First-principles data

When Sn2PtS3Se3 (space group P3m1) (-1.2% uniaxial strain along [0001]) is calculated with r2SCAN+rVV10, the V/N is 23 Å³/atom. We ran DFT (r2SCAN) on monoclinic Th₃YCa₂Sb₆ (space group C2/c) and found that its shear elastic modulus is 35 GPa and its Young's modulus is 88 GPa. When triclinic C₁₃H₉ClN₂O₄ (space group P1̄) is calculated with hybrid DFT (HSE06), the calculated min. direct gap is 3.24 eV and the calculated Eg (with SOC) is 3.21 eV. We ran DFT (PBEsol) on monoclinic GaAgMg₂Se₃S (space group Cm) and found that its V/N is 24 Å³/atom. When monoclinic C₁₀H₁₆Cl₄CoN₆O₂ (space group C2/c) is calculated with r2SCAN+rVV10, the site-resolved magnetic moment (Co) is 2.48 μB. We ran r2SCAN+U on monoclinic Li₃MnSiO₇C (space group P2₁/m) and found that its calculated E_gap is 2.0 eV. We ran hybrid DFT (HSE06) on monoclinic In₃Sc₂TmTe₆ (space group C2/m) (remark: 4f levels left out) and found that its calculated E_gap is 0.0 eV. When rhombohedral Sn₄Pt₃ (space group R3̄m) is calculated with DFT (r2SCAN), the D(EF) is 0.31 per eV per atom. We ran r2SCAN+rVV10 on monoclinic Ta₂Al₃InGd₄O₁₆ (space group P2₁) and found that its V/N is 12 Å³/atom. We ran r2SCAN+rVV10 with HSE06 band edges on nickel (001) on top of SnO2-terminated barium stannate (001) (cubic perovskite type) and found that its Schottky barrier Φn is 0.0152 eV. We ran DFT (r2SCAN) on Ti4Ga2CO (space group P-3m1) and found that its reflectance at a wavelength of 450 nm is 46 %, its reflectance at a wavelength of 550 nm is 53 %, its reflectance at a wavelength of 633 nm is 57 % and its reflectance at a wavelength of 650 nm is 57 %. We ran DFT (r2SCAN) on trigonal AgPd₁₀Mg₆ (space group P3̄1m) and found that its shortest Mg–Pd bond length is 2.61 Å, its Pd–Pd nearest-neighbor distance is 2.71 Å and its shortest Pd–Ag bond length is 2.83 Å. We ran DFT (r2SCAN) on AgCuAl2Te4 (space group I-42m) and found that its V/N is 29 Å³/atom. When a 2D sheet of Ge₂S₃Te (isotropic in-plane strain of -1.6%) is calculated with hybrid DFT (HSE06), the calculated E_gap is 0.0 eV. When trigonal Co₈Hf₃Mg (space group P3m1) is calculated with DFT (r2SCAN), the site-resolved magnetic moment (Mg) is -0.07 μB. When monoclinic KPuO₅As (space group C2/c) is calculated with r2SCAN+U, the EFG Vzz (K) is -2.69 ×10²¹ V/m², the asymmetry parameter of the electric field gradient at K is 0.74, the magnitude of the K quadrupole coupling constant is 3.93 MHz, the position of the highest-frequency peak in the potassium NQR spectrum is 2.14 MHz, the EFG Vzz (As) is -1.08 ×10²¹ V/m² and the asymmetry parameter of the electric field gradient at As is 0.53.